SrSiTeO6 (space group P312), at 600 K by r2SCAN -> intragrain lattice thermal conductivity along a for a grain size of 100 nm 4.9 W/m·K, b-axis κph within one 100 nm crystallite 4.9 W/m·K, κL ∥ c (within one 100 nm grain) 2.3 W/m·K
MoWScO6 (space group #163), T = 300 K by r2SCAN+U -> intragrain lattice thermal conductivity along a for a grain size of 100 nm 5.8 W/m·K, b-axis κph within one 100 nm crystallite 5.8 W/m·K, κL ∥ c (within one 100 nm grain) 5.5 W/m·K